Calculated properties

Cu3 S3 Ta1 Te1 in R3m, T = 600 K | DFT (r2SCAN) | lattice thermal conductivity (a) 2.0 W/(m K) | lattice thermal conductivity (b) 2.0 W/(m K) | lattice thermal conductivity (c) 2.0 W/(m K)
B1 C2 Nb4 in Cmcm | DFT (r2SCAN) | field gradient Vzz (B) 0.70 ×10²¹ V/m² | field gradient's asymmetry (B) 0.62 | quadrupole coupling size (B) 0.685 MHz | highest NQR line (B) 0.364 MHz | field gradient Vzz (C) -0.72 ×10²¹ V/m² | field gradient's asymmetry (C) 0.31
In4Sb3Bi in Amm2 | PET-MAD-S 1.6 (machine-learned potential) | lowest optical phonon at the zone centre (negative if imaginary) 32.25 cm⁻¹
YPd4AuHg intermetallic in Cmmm, (0 1 0)-oriented surface | DFT (r2SCAN) | surface energy 0.50 J/m2
chalcopyrite CuInTe2, F-on-Te substitution, at the chemical potential limit most favorable to the defect | r2SCAN+rVV10 with HSE06 band edges | formation energy with Fermi level in mid gap 1.83 eV
Ce2UOs3 intermetallic in R-3m | DFT (r2SCAN) | mean Bader basin volume (Ce) 18.6 Å³ | mean Bader basin volume (U) 18.7 Å³ | mean Bader basin volume (Os) 20.8 Å³
Ru3Pt2Ni intermetallic in P3m1 | hybrid DFT (HSE06) | density of states within about 0.2 eV of the Fermi level 0.756 states/eV per atom
monoclinic HfO2 in P21/c, Er on Hf's site | r2SCAN with HSE06 band edges | zero phonon line (electron capture at charge 0) 4.92 eV | relaxation energy (electron capture at charge 0) 1.06 eV | mean phonon energy (electron capture at charge 0) 48 meV | lower bound on the Huang Rhys factor (electron capture at charge 0) 22.0 | classical barrier to nonradiative capture (electron capture at charge 0) 3.49 eV | emission peak if radiative (electron capture at charge 0) 3.85 eV
Sb3GaSe2S2Te2 in Cm | r2SCAN+D3(BJ) (remark: doubtful) | mean electron effective mass 0.41 m_e
RhCuGa2 intermetallic in Cmme | DFT (r2SCAN) | nearest neighbours (Rh–Ga) 2.53 Å | nearest neighbours (Cu–Cu) 2.55 Å | nearest neighbours (Ga–Ga) 2.55 Å
cobalt sulfide (CoS) in P4_2/mnm | DFT (r2SCAN) | largest atomic moment 2.12 μB | magnetisation 0.00 T | lead of parallel spins over the best other order -202 meV per magnetic atom
Cr2Rh3Pt4 in C2/m, (100) surface, 8.1 Å film | DFT-PBEsol (remark: not the ground state) | net magnetic moment 0.36 μB/atom
Rb2Ca2BiP in P4mm | r2SCAN+rVV10 | energy above hull 32 meV/atom | cohesive energy 2.93 eV/atom | density 3.67 g/cm³ | formation energy with spin-orbit coupling -0.894 eV/atom
La3YNi2 intermetallic in C2/m | DFT (r2SCAN) | electrons per atom (filled shells, La 5d) 2.4 | band centre from the Fermi level (filled shells, La 5d) -1.41 eV | electrons per atom (filled shells, La 4f) 0.2 | band centre from the Fermi level (filled shells, La 4f) -1.33 eV | electrons per atom (filled shells, Y 4d) 1.9 | band centre from the Fermi level (filled shells, Y 4d) -1.40 eV
Hf3NbRu4 in Pmmm | DFT (r2SCAN) | bulk modulus 218 GPa
Al1 C1 O1 Y1 in P6_3mc, T = 600 K | DFT (r2SCAN) | median free path (heat carriers) 30 nm | median speed (heat carriers) 4.4 km/s | median lifetime (heat carriers) 5.9 ps
Bi3NbO8 in Pc | r2SCAN+rVV10 | formation energy -1.75 eV/atom
Sc4ZrRh5 in P4/mmm | PET-OMat-S (machine-learned potential) | elastic constant C44 52.97 GPa | Poisson's ratio (Hill average) 0.325 | longitudinal speed of sound in a polycrystal 5.241 km/s | transverse speed of sound in a polycrystal 2.666 km/s | elastic Debye temperature 345.1 K
MgBeTe2 in Pmn21, at 300 K | r2SCAN+rVV10 | lattice thermal conductivity 14 W/(m K) | isotopically pure lattice thermal conductivity 15 W/(m K) | lattice thermal conductivity in 100 nm grains 6.5 W/(m K) | lattice thermal diffusivity 10 mm²/s | isochoric heat capacity 1.35 MJ/(m³ K) | heat capacity weighted anharmonic linewidth percent of frequency 0.63
As1 P2 in C2/m | r2SCAN+rVV10 | theoretical band gap 0.00 eV
NiPtZn3Sn2 intermetallic in P6_3/mmc, Se at infinite dilution | DFT (r2SCAN) (remark: it replaces Zn) | heat of solution at saturation 1.74 eV | change of volume 6.4 Å³ per solute atom
cesium silver tin chloride (CsAgSnCl6) in P312, +2.25% [11-20]/[1-100] shear strain | r2SCAN0 | theoretical band gap 4.36 eV
Hg3SSe2 in Cc | PET-OMat-S (machine-learned potential) | volume 29.5 Å³/atom
Ca1 P1 Rb1 S4 in P2_1/m | r2SCAN+rVV10 | energy above hull 0.0 meV/atom | cohesive energy 4.05 eV/atom | density 2.66 g/cm³